DFT results

| Compound | Symmetry | Method | Resistivity–mean free path product along the worst axis [×10⁻¹⁶ Ω m²] | Transport spin polarization P$_t$ [%] |
|---|---|---|---|---|
| Cu$_4$LaRh$_2$ | I4/mmm, tetragonal | r²SCAN | 20.6 | 6 |